According to r2SCAN+rVV10, Pu3Cl7F (space group Cm) has a Pu spin moment magnitude (with SOC) of 4.57 μ_B and a net spin magnetisation including spin-orbit coupling of 15.57 μB per formula unit.

According to r²SCAN, monoclinic ordered Al0.5Sc0.5N (space group No. 12) (+3% biaxial strain in the (100) plane) has a static relative permittivity of 124.

At the r2SCAN+rVV10 shifted to the HSE06 gap level, monoclinic NaCrGeSe3 (space group No. 11) shows a calculated excess of the optical onset over the energy gap of 0.16 eV, an energy at which direct absorption first reaches 10 per micrometre of 1.98 eV, an α at 589 nm (direct transitions only) of 14 per μm and a maximum theoretical PV efficiency for a 0.5-micrometer-thick absorber (direct absorption only) of 28.0 %.

At the r²SCAN level, a Mo_Zr center (site 1 of 3) in hexagonal HfZr5N6 (space group No. 187) (1 in 20) shows a DOS within ~0.4 eV of E_F of 0.264 states/eV per atom.

According to r2SCAN+rVV10, Tutton's salt (NH4)2Mg(SO4)2·6H2O has a number of 2p electrons per nitrogen atom in filled states of 4.2, a VBM-referenced center of mass of the occupied N 2p partial DOS of -6.47 eV, a number of 1s electrons per hydrogen atom in filled states of 0.4, a VBM-referenced center of mass of the occupied H 1s partial DOS of -6.68 eV, a number of 3p electrons per sulfur atom in filled states of 1.2 and a VBM-referenced center of mass of the occupied S 3p partial DOS of -5.55 eV.

At the r2SCAN+rVV10 with HSE06 band edges level, a Va_Cl center in orthorhombic Be2Te7Cl6 (space group No. 58) (site 8h at 0.14 0.15 0.15, in equilibrium with the phases into which the crystal would decompose) shows a formation energy in the +1 charge state with the Fermi level at the valence band maximum of 0.35 eV and a formation energy in the -1 charge state with the Fermi level at the valence band maximum of 2.27 eV.

At the r²SCAN level, rhombohedral BaNi2In (space group No. 166) shows a real dielectric function ε_1(633 nm) of -1.2 and an imaginary dielectric function ε_2(633 nm) of 13.

According to r²SCAN, the (110) surface of Bi3TiO7 (space group C2221) (ending in O over O and 2 O and, on the other side, ending in O over O and O) has a surface energy averaged over both terminations of 0.41 J m-2 and a half the trace of the mean surface stress tensor (tensile positive) of 1.4 N/m.

According to r2SCAN+rVV10, orthorhombic Zn2SnO4(010) [spinel (110)] covered by cubic Ag3PO4(110) has a W_sep of 1.63 J m-2, a shortest nearest-neighbour distance across the interface of 2.10 angstrom and an interfacial dipole of -0.22 eV.

At the r²SCAN level, Mg14SnSb (space group P-6m2) shows a free-carrier plasma energy without interband screening of 4.92 eV, a minimum unscreened plasma energy over polarizations of 4.51 eV, an energy of the lowest plasmon mode of 11.80 eV, a −Re(ε)/Im(ε) at a wavelength of 633 nm of 1.4, an absorptance averaged over the solar spectrum in the opaque limit of 18 % and a daylight transmittance of a 10 nm film of 16 %.

According to r2SCAN+U, trigonal BaSrVF6 (space group No. 163) has a nearest-neighbour bond length d(V–F) of 2.10 angstrom, a nearest-neighbour bond length d(Sr–F) of 2.41 angstrom and a nearest-neighbour bond length d(Ba–F) of 2.61 angstrom.

According to r2SCAN+rVV10, orthorhombic BaGeSe3 (space group No. 64) has a magnetic moment per atom of 0.0 μ_B/atom.

According to r2SCAN+rVV10, La3Bi2S (space group P-3m1) has an ε_2^inter(0.5 eV) of 26, an ε_2^inter(0.75 eV) of 10, an ε_2^inter(1 eV) of 6.5, an ε_2^inter(1.25 eV) of 5.5, an ε_2^inter(1.5 eV) of 6.6 and an ε_2^inter(2 eV) of 8.6.

According to r²SCAN, amorphous 47.1Al2O3–35.3SiO2–17.6ZrO2 (mol%) (remark: a learned potential made the glass) has a static relative permittivity ε_r of 8.121.

At the r²SCAN level, monoclinic SrNb(PO4)2 (space group No. 12) shows a G of 39.5 GPa, a Young's modulus (Y) of 99.6 GPa, a Poisson ratio of 0.26, a density ρ of 3.75 g/cm3, a bulk modulus of elasticity of 61.4 GPa and a universal elastic anisotropy index of 1.2.

According to r2SCAN+rVV10 shifted to the HSE06 gap, C11H16N2O5S (space group P-1) has an energy at which direct absorption first reaches 1 per micrometre of 3.12 eV, a calculated excess of the optical onset over the energy gap of 0.09 eV, an energy at which direct absorption first reaches 10 per micrometre of 3.44 eV, an α at 589 nm (direct transitions only) of 0.00 per μm and a maximum theoretical PV efficiency for a 0.5-micrometer-thick absorber (direct absorption only) of 3.1 %.

According to r²SCAN, the (100) surface of V4Zn5 (space group I4/mmm) has a surface energy σ of 1.8 J m-2.

At the r²SCAN level, MgWNi6 (space group P4/mmm) shows an energy width ΔE of the hyperbolic window of 0.00 eV and a mean imaginary part of the interband dielectric function from 800 to 2500 nm of 50.

Experiment gives unstrained SrO (NaCl type, Fm-3m) a smallest direct gap of 5.79 eV (single crystal, 2 K, direct gap at X point). At the LDA level, rock-salt SrO (space group No. 225) (+0.5% uniaxial strain along [110]) shows a calculated minimum direct band gap of 3.117 eV.

At the r2SCAN+rVV10 level, triclinic HgGeF5 (space group No. 2) shows a valence-band hole effective mass at an angle of 15° to the reciprocal axis a* of 2.5 m_e, a hole effective mass m_h* at 15° from [010] of 4.2 m_e and a m_h* (8° from c*) of 24 m_e.

At the r2SCAN+rVV10 level, monoclinic YTaO4(001) covered by monoclinic HfZrO4(102) [ferroelectric hafnia (210)], fit 2 shows a W_sep of 1.89 J m-2, a shortest nearest-neighbour distance across the interface of 2.12 angstrom and an interfacial dipole of -0.279 eV.

At the r²SCAN level, orthorhombic MgSeO4 (space group No. 63) (at 300 K) shows a phonon thermal conductivity along the a axis of 11 W/(m·K), a lattice contribution to the b-axis thermal conductivity of 7.7 W/(m·K) and a κ_ph ∥ c of 7.3 W/(m·K).

At the GW (G₀W₀@HSE06) level, Sc2BrCl5 (space group P1) shows a calculated bandgap of 6.6 eV.

According to r²SCAN, orthorhombic ordered Sn0.5Ge0.5S (space group No. 25) has a Fermi-level density of states g(E_F) in the presence of SOC of 0.02 per eV per atom.

According to r²SCAN, Nb substituting for Zr (site 1 of 2) in ZrCo3B2 (space group R-3m) (1 in 6) has a ΔE_sub of 0.6 eV.

At the r²SCAN level, Zr3Co (space group I-42m) shows a nearest-neighbour bond length d(Zr–Co) of 2.63 angstrom.

At the PBE0 level, L12 ZrRh3 (space group No. 221) shows a bulk modulus K of 240 GPa.

According to r2SCAN+rVV10, monoclinic AcAgCl4 (space group No. 12) has a VBM-referenced center of mass of the occupied Cl 3p partial DOS of -2.81 eV.

According to r2SCAN+rVV10, tetragonal Fr3Ca2I2Br5 (space group No. 139) has a mean atoms-in-molecules (AIM) basin volume for Fr of 45.0 Å³, a mean atoms-in-molecules (AIM) basin volume for Ca of 13.5 Å³, a mean atoms-in-molecules (AIM) basin volume for I of 59.8 Å³ and a mean atoms-in-molecules (AIM) basin volume for Br of 40.3 Å³.

At the SevenNet-l3i5 (machine-learned potential) level, cubic MnIrCo4 (space group No. 216) shows a bulk modulus K of 287 GPa.

According to HSE06 with spin–orbit coupling, orthorhombic Ca2Sn has an undoped thermopower at 300 K with ∇T along a of 506 μV/K, an undoped thermopower at 600 K with ∇T along a of 263 μV/K, an undoped thermopower at 900 K with ∇T along a of 173 μV/K, an intrinsic S_bb(300 K) of -657 μV/K, an intrinsic S_bb(600 K) of -401 μV/K and an intrinsic S_bb(900 K) of -313 μV/K.

At the HSE06 level, SrCaAg4S4 (space group C2/m) (on the lattice of BaCaAg4S4) shows a lowest optical phonon frequency at Γ (imaginary shown as negative) of 39.05 1/cm.